Simulation summary

niobium hemicarbide(102) surface in Pbcn, orthorhombic | r2SCAN | E_surf 2.89 J/m^2
RuTa4(100) surface in I4/m, tetragonal, 10.8 Å film | HSE12s (remark: doubtful: it includes the strain energy of another functional's geometry) | E_surf 3.04 J/m^2
As6CdHfO24Sc4(12-1) surface in C2, monoclinic | r2SCAN | E_surf 1.16 J/m^2
Cu3NbPo4(310) surface in P-43m, cubic | r²SCAN+rVV10 (remark: may be polar) | E_surf 0.66 J/m^2